Crystal; Space group; System; Theory; Result
Sc5GaGe2; #140; -; r²SCAN; "bare intraband plasma frequency ħω_p 1.76 eV; minimum unscreened plasma energy over polarizations 1.66 eV; lowest bulk plasmon energy 15.19 eV; LSPR quality factor −ε′/ε″ (λ = 633 nm) 0.02; solar absorptivity of the opaque material 48 %; T_lum (film thickness 10 nm) 36 %"
Nb2Cu; #11; -; PET-MAD-S 1.6 (machine-learned potential); lowest zone-center optical phonon frequency (negative if imaginary) 88.09 cm⁻¹
Sr2AgZnF8; P-1; -; r²SCAN; "energy above the convex hull 61 meV/atom; cohesive energy 4.29 eV atom⁻¹; density 4.64 g/cm^3"
Au2PdIn (100) surface; #123; terminated by a half-occupied layer of AuIn over AuPd; r²SCAN; electron work function 4.40 eV